Task: estimate the PBE result for Sc3Ti2VSi3 [Pmmn].
Answer: volume of the conventional unit cell 318.2 Å³ and number of formula units Z 2

Q: What does PBEsol give for Cs2NaBr3 [P-3m1]?
A: The cell volume (6 atoms) is 233.2 Å³.

Task: estimate the PBEsol result for ZnGeN2 [R3m].
Answer: unit cell volume (hexagonal axes) 138.3 Å³ and number of atoms in the cell 12

Task: estimate the PET-OMAD-S (machine-learned potential) result for zincblende CdS.
Answer: cell volume 198.0 Å³ and number of atoms in the cell 8

Task: estimate the LDA result for Ti3Ir2CoAl3 [P-62m].
Answer: cell volume (9 atoms) 126.6 Å³ and volume per atom 14.06 Å³

Q: What does r²SCAN+rVV10 give for K2BrCl [R-3m]?
A: The volume of the conventional unit cell (hexagonal axes) is 390.6 Å³ and the number of formula units Z is 3.

Q: What does PW91 give for MgLa6Pb [P1]?
A: The conventional cell volume is 273.9 Å³ and the number of formula units Z is 1.

Q: What does PET-OMat-S (machine-learned potential) give for TaNbRu2 [P4/mmm]?
A: The unit cell volume is 64.69 Å³ and the number of formula units Z is 1.

Task: estimate the PET-OMat-S (machine-learned potential) result for Li2MgZnN2 [R3m].
Answer: unit cell volume (hexagonal axes, 18 atoms) 183.6 Å³

Task: estimate the PET-OMAD-S (machine-learned potential) result for AgBC4P2N2 [Cmm2].
Answer: conventional cell volume (20 atoms) 447.1 Å³

Q: What does PBE give for CaSm2S2F4 [I4/mmm]?
A: The volume of the conventional unit cell is 293.4 Å³ and the number of formula units Z is 2.

Task: estimate the HSE06 result for K2TlPO4 [Imm2].
Answer: unit cell volume 283.6 Å³, number of atoms in the cell 16 and volume per atom 17.72 Å³

Task: estimate the HISS result for SrCrF6 [P312].
Answer: cell volume (Z = 1) 125.5 Å³

Task: estimate the MACE-MPA-0 (machine-learned potential) result for TiSnSi2O8 [Immm].
Answer: unit cell volume 233.7 Å³ and number of formula units Z 2

Q: What does PBEsol give for NbW2Ga6 [C222]?
A: The unit-cell volume is 276.8 Å³ and the number of atoms in the cell is 18.

Task: estimate the r²SCAN+U result for NaFeZr2F11 [C2/m].
Answer: cell volume V (30 atoms) 433.5 Å³